First-principles data

LiFe6Ge4 (R-3m, no. 166) by DFT (PBEsol) (remark: not the ground state) => total spin moment per formula unit 9.20 μB
MgCdTe2 (R3m, no. 160) by r²SCAN+rVV10 => total spin moment per formula unit 0.00 μB
ZrNb4O8 (P63/mmc, no. 194) by DFT (r2SCAN) => total spin moment per formula unit 0.00 μB
SrPtH4 (Immm) by DFT (PBEsol) => total spin moment per formula unit 0.00 μB
LaNi3Ge3 (C2/m, no. 12) by DFT (r2SCAN) => total spin moment per formula unit 0.00 μB
Ru3Co4Sn2 (P-3m1) by OFR2 (remark: not the ground state) => total spin moment per formula unit 4.01 μB
Hf6OsBi2 (P-62m, no. 189) by DFT (r2SCAN) => total spin moment per formula unit 0.00 μB
FeCo2Sn3 (Pmma, no. 51) by DFT (r2SCAN) => total spin moment per formula unit 0.00 μB
MnCl3 (P3212, no. 153) by DFT (PBE) (remark: not the ground state) => total spin moment per formula unit 4.0 μB
Cs2Rh3Te4 (Fmmm, no. 69) by DFT (PBE) => total spin moment per formula unit 0.00 μB
ThIrSb (Pnma) by DFT (r2SCAN) => total spin moment per formula unit 0.00 μB
Co2PtNi4 (C2/m, no. 12) by DFT (r2SCAN) (remark: another spin order may be lower) => total spin moment per formula unit 6.89 μB
RuNbO4 (Cmmm, no. 65) by DFT (PBEsol) => total spin moment per formula unit 0.93 μB
Hf2Ti3Si3 (P63/mcm, no. 193) by DFT (r2SCAN) => total spin moment per formula unit 0.00 μB
Mg4MnB10 (P6/mmm) by DFT (r2SCAN) (remark: the magnetic order is undecided) => total spin moment per formula unit 0.00 μB
NaHgFeF6 (P321, no. 150) by PBE+U (remark: another spin order may be lower) => total spin moment per formula unit 1.67 μB
YGa3S6 (R-3) by DFT (r2SCAN) => total spin moment per formula unit 0.00 μB
Zn3BeO4 (I-42m, no. 121) by DFT (r2SCAN) => total spin moment per formula unit 0.00 μB
CdCrF6 (R-3) by B1WC => total spin moment per formula unit 2.0 μB
SrCoOTe (Cmcm) by DFT (r2SCAN) (remark: another spin order may be lower) => total spin moment per formula unit 0.71 μB
MnRuBr6 (P-31m, no. 162) by r²SCAN+U => total spin moment per formula unit 3.00 μB
LiMg2HgIn2 (Pmma, no. 51) by DFT (r2SCAN) => total spin moment per formula unit 0.00 μB
Ga3Al5Ge6SiAs9 (Cm, no. 8) by DFT (r2SCAN) => total spin moment per formula unit 0.00 μB
Y2Be2SiO7 (C2/c) by DFT (r2SCAN) => total spin moment per formula unit 0.00 μB